{"formula": "RbSCN", "sg": "Pbcm, #57", "xc": "r2SCAN+rVV10", "highest Γ-point phonon frequency without LO–TO splitting [1/cm]": 2085, "position of the strongest Raman peak between 120 and 400 cm⁻¹ [1/cm]": 155, "Raman efficiency of the most intense line between 120 and 400 cm⁻¹ [10⁻⁹ per cm and steradian]": 181.2, "combined scattering efficiency of all Raman peaks from 120 to 400 cm⁻¹ (longitudinal optical phonons omitted) [10⁻⁹ per cm and steradian]": 432.4, "integrated intensity of the strongest Raman peak between 120 and 400 cm⁻¹ relative to the whole spectrum [%]": 22}
{"formula": "potassium sodium platinum hydride (K2Na2PtH6)", "sg": "R-3m, #166", "xc": "DFT (r2SCAN)", "highest Γ-point phonon frequency without LO–TO splitting [1/cm]": 2063, "lowest optical phonon frequency [1/cm]": 80, "in-phase vibration frequency of H and its periodic replicas [1/cm]": 1263}
{"formula": "rubidium lithium cobalt hydride (RbLiCoH5)", "sg": "Pmmm, #47", "xc": "DFT (r2SCAN)", "highest Γ-point phonon frequency without LO–TO splitting [1/cm]": 1855}
{"formula": "cesium sodium rhodium fluoride (Cs2NaRhF6)", "sg": "Fm-3m, #225", "xc": "r2SCAN+rVV10", "highest Γ-point phonon frequency without LO–TO splitting [1/cm]": 518, "frequency ω of the phonon with the highest Raman intensity [1/cm]": 218, "scattering efficiency S of the strongest band at Raman shifts above 50 cm⁻¹ [10⁻⁹ per cm and steradian]": 60.8, "total Raman efficiency S_tot for shifts above 50 cm⁻¹ without LO lines [10⁻⁹ per cm and steradian]": 124.1, "integrated intensity of the strongest Raman peak relative to the total above 50 cm⁻¹ (LO modes excluded) [%]": 49}
{"formula": "Rb2(N3)Cl", "sg": "I4/mmm", "xc": "DFT (r2SCAN)", "highest Γ-point phonon frequency without LO–TO splitting [1/cm]": 2127, "position of the strongest Raman peak between 120 and 400 cm⁻¹ [1/cm]": 178, "Raman efficiency of the most intense line between 120 and 400 cm⁻¹ [10⁻⁹ per cm and steradian]": 349.3, "combined scattering efficiency of all Raman peaks from 120 to 400 cm⁻¹ (longitudinal optical phonons omitted) [10⁻⁹ per cm and steradian]": 349.3, "integrated intensity of the strongest Raman peak between 120 and 400 cm⁻¹ relative to the whole spectrum [%]": 66}
{"formula": "GeClF", "sg": "P212121, #19", "xc": "r2SCAN+rVV10", "highest Γ-point phonon frequency without LO–TO splitting [1/cm]": 454, "position of the strongest Raman peak between 120 and 400 cm⁻¹ [1/cm]": 277, "Raman efficiency of the most intense line between 120 and 400 cm⁻¹ [10⁻⁹ per cm and steradian]": 459.5, "combined scattering efficiency of all Raman peaks from 120 to 400 cm⁻¹ (longitudinal optical phonons omitted) [10⁻⁹ per cm and steradian]": 835.0, "integrated intensity of the strongest Raman peak between 120 and 400 cm⁻¹ relative to the whole spectrum [%]": 30}
{"formula": "Li2WO3(TeO3)", "sg": "R3", "xc": "r2SCAN+rVV10", "highest Γ-point phonon frequency without LO–TO splitting [1/cm]": 910, "Raman efficiency of the most intense line between 120 and 400 cm⁻¹ [10⁻⁹ per cm and steradian]": 479.8, "combined scattering efficiency of all Raman peaks from 120 to 400 cm⁻¹ (longitudinal optical phonons omitted) [10⁻⁹ per cm and steradian]": 1707.8, "integrated intensity of the strongest Raman peak between 120 and 400 cm⁻¹ relative to the whole spectrum [%]": 12}
{"formula": "barium nickel palladium oxide (Ba2NiPdO6)", "sg": "P-3m1, #164", "xc": "r2SCAN+U", "highest Γ-point phonon frequency without LO–TO splitting [1/cm]": 621, "frequency ω of the phonon with the highest Raman intensity [1/cm]": 621, "scattering efficiency S of the strongest band at Raman shifts above 50 cm⁻¹ [10⁻⁹ per cm and steradian]": 1875.4, "total Raman efficiency S_tot for shifts above 50 cm⁻¹ without LO lines [10⁻⁹ per cm and steradian]": 3555.3, "integrated intensity of the strongest Raman peak relative to the total above 50 cm⁻¹ (LO modes excluded) [%]": 53}
{"formula": "lithium calcium phosphide (Li2CaP2)", "sg": "I4/mmm, #139", "xc": "DFT (r2SCAN)", "highest Γ-point phonon frequency without LO–TO splitting [1/cm]": 445, "lowest optical phonon frequency [1/cm]": 123, "RMS phonon frequency [1/cm]": 294}
{"formula": "lithium thallium scandium chloride (LiTl2ScCl6)", "sg": "R-3, #148", "xc": "r2SCAN+rVV10", "highest Γ-point phonon frequency without LO–TO splitting [1/cm]": 315}
{"formula": "CaAu5", "sg": "P6/mmm", "xc": "DFT (r2SCAN)", "highest Γ-point phonon frequency without LO–TO splitting [1/cm]": 193, "lowest optical phonon frequency [1/cm]": 19, "in-phase vibration frequency of Ca and its periodic replicas [1/cm]": 100}
{"formula": "strontium niobium oxide (SrNb2O6)", "sg": "P-3, #147", "xc": "DFT (r2SCAN)", "highest Γ-point phonon frequency without LO–TO splitting [1/cm]": 778, "position of the strongest Raman peak between 120 and 400 cm⁻¹ [1/cm]": 127, "Raman efficiency of the most intense line between 120 and 400 cm⁻¹ [10⁻⁹ per cm and steradian]": 238.9, "combined scattering efficiency of all Raman peaks from 120 to 400 cm⁻¹ (longitudinal optical phonons omitted) [10⁻⁹ per cm and steradian]": 547.1, "integrated intensity of the strongest Raman peak between 120 and 400 cm⁻¹ relative to the whole spectrum [%]": 17}